K3SbSe3 in P213, no. 198, absolute temperature 300 K by r2SCAN+rVV10 => κ_lat 0.41 W/m-K, κL (isotopically pure) 0.42 W/m-K, κ_lat (grain size 100 nm) 0.37 W/m-K, lattice thermal diffusivity 0.34 mm²/s, volumetric heat capacity at constant volume 1.23 MJ/(m³ K), anharmonic phonon line width in % of frequency (heat-capacity-weighted average) 4.5
Ba3ZnIrO6 in C2/c, at 300 K by r²SCAN => a-axis lattice thermal conductivity 2.5 W/m-K, lattice thermal conductivity along the b axis 2.1 W/m-K, phonon thermal conductivity parallel to c 2.1 W/m-K
ordered Sr0.5Ca0.5TiO3 in Pmc21, no. 26, absolute temperature 300 K by r²SCAN => a-axis lattice thermal conductivity 3.8 W/m-K, lattice thermal conductivity along the b axis 3.1 W/m-K, phonon thermal conductivity parallel to c 3.4 W/m-K
wurtz-stannite Ag2CdS4Si, absolute temperature 300 K by r²SCAN => a-axis lattice thermal conductivity 0.86 W/m-K, lattice thermal conductivity along the b axis 0.63 W/m-K, phonon thermal conductivity parallel to c 0.72 W/m-K
B2MnO6Si in R-3, no. 148, absolute temperature 300 K by r2SCAN+U => a-axis lattice thermal conductivity 17 W/m-K, lattice thermal conductivity along the b axis 17 W/m-K, phonon thermal conductivity parallel to c 9.8 W/m-K
CaO6RhSr2 in P21/c, no. 14, absolute temperature 600 K by r²SCAN => a-axis lattice thermal conductivity 1.4 W/m-K, lattice thermal conductivity along the b axis 1.4 W/m-K, phonon thermal conductivity parallel to c 1.6 W/m-K
O2Pb in Pnma, no. 62, absolute temperature 300 K by r²SCAN => κ_lat 5.3 W/m-K, κL (isotopically pure) 5.3 W/m-K, κ_lat (grain size 100 nm) 3.9 W/m-K, lattice thermal diffusivity 2.1 mm²/s, volumetric heat capacity at constant volume 2.54 MJ/(m³ K), anharmonic phonon line width in % of frequency (heat-capacity-weighted average) 3.4
CuF6Ge in P-1, no. 2, absolute temperature 300 K by r²SCAN => κ_lat 5.1 W/m-K, κL (isotopically pure) 5.1 W/m-K, κ_lat (grain size 100 nm) 4.2 W/m-K, lattice thermal diffusivity 1.8 mm²/s, volumetric heat capacity at constant volume 2.86 MJ/(m³ K), anharmonic phonon line width in % of frequency (heat-capacity-weighted average) 2.8
Cu2FeSe4Si in I-42m, no. 121, absolute temperature 300 K by r²SCAN => a-axis lattice thermal conductivity 6.3 W/m-K, lattice thermal conductivity along the b axis 6.3 W/m-K, phonon thermal conductivity parallel to c 5.6 W/m-K
HfMnSe5Sr2 in Cmc21, no. 36, absolute temperature 300 K by r2SCAN+rVV10 => a-axis lattice thermal conductivity 1.8 W/m-K, lattice thermal conductivity along the b axis 0.76 W/m-K, phonon thermal conductivity parallel to c 0.69 W/m-K
BeCd3Te4 in I-42m, no. 121, absolute temperature 300 K by r2SCAN+rVV10 => a-axis lattice thermal conductivity 4.4 W/m-K, lattice thermal conductivity along the b axis 4.4 W/m-K, phonon thermal conductivity parallel to c 3.5 W/m-K
YbAl2S4 in Cccm, at 300 K by r²SCAN => κ_lat 2.9 W/m-K, κL (isotopically pure) 2.9 W/m-K, κ_lat (grain size 100 nm) 2.3 W/m-K, lattice thermal diffusivity 1.8 mm²/s, volumetric heat capacity at constant volume 1.66 MJ/(m³ K), anharmonic phonon line width in % of frequency (heat-capacity-weighted average) 2.3